Computed values

Calculations on substitutional Nb on the Sn site paired with substitutional N on the O site in rutile SnO2 with HSE06 yield a metastable transition level (+5/+4) above E_v of 0.43 eV, a metastable transition level (+5/+4) below E_c of 2.41 eV, a metastable transition level (+4/+3) above E_v of 0.58 eV, a metastable transition level (+4/+3) below E_c of 2.26 eV, a metastable triple donor level (+3/+2) above E_v of 0.79 eV and a metastable triple donor level (+3/+2) below E_c of 2.05 eV.
Calculations on Cs2RbLuF6 [Fm-3m] with r2SCAN yield a heat of formation of -3.56 eV/atom.